Computed values

PET-OMAD-S+D3(BJ) (machine-learned potential) gives Bi2O3 (Fd-3m) a unit cell volume of 1316 Å³ and a number of formula units Z of 16.

PBEsol predicts that AgCuO (No. 63) has a unit cell volume (Z = 4) of 158.9 Å³ and a volume per atom of 13.24 Å³.